First-principles data

According to r²SCAN+rVV10, C$_{12}$H$_{15}$NO$_5$ (space group P2$_1$, monoclinic) has a unit cell volume of 544.5 Å³, a number of formula units Z of 2 and a volume per atom of 8.250 Å³.

According to PET-OMat-S (machine-learned potential), In$_2$NSb (space group R3m, rhombohedral) has a unit cell volume (hexagonal axes, 12 atoms) of 295.8 Å³ and a volume per atom of 24.65 Å³.

At the DFT-PBEsol level, CsGeI3 (space group R3m) shows a cell volume V (hexagonal axes, 15 atoms) of 599.0 Å³.

According to DFT (r2SCAN), CuLiO (space group F$\bar{4}$3m, cubic) has a volume of the conventional unit cell of 116.0 Å³ and a number of atoms in the cell of 12.

According to PET-OMat-S (machine-learned potential), LaGaAl (space group P63/mmc) has a cell volume of 147.9 Å³ and a number of formula units Z of 2.

At the DFT-PBEsol level, Zr$_2$MoC$_2$N (space group P3m1, trigonal) shows a cell volume V of 69.63 Å³ and a number of formula units Z of 1.

According to DFT (r2SCAN), Pd$_2$Y$_7$S$_2$ (space group Imm2, orthorhombic) has a unit-cell volume of 544.7 Å³ and a number of formula units Z of 2.

According to EAM (force field), Au$_4$Ti (space group I4/m, tetragonal) has a conventional cell volume of 174.1 Å³, a number of formula units Z of 2 and a volume per atom of 17.41 Å³.

According to hybrid DFT (HSE06), SrHfP2 (space group R-3m) has a volume of the unit cell (hexagonal axes) of 272.0 Å³ and a number of formula units Z of 3.

At the MEAM (force field) level, MnFe5Ni (space group R3m) shows a unit-cell volume (hexagonal axes) of 247.3 Å³ and a number of atoms in the cell of 21.

At the DFT (r2SCAN) level, NiFeCu$_2$Zr$_8$ (space group P422, tetragonal) shows a unit cell volume of 223.8 Å³ and a number of formula units Z of 1.

According to SevenNet-0+D3(BJ) (machine-learned potential), ZnSr$_2$TeO$_6$ (space group C2/m, monoclinic) has a volume of the conventional unit cell (20 atoms) of 254.6 Å³.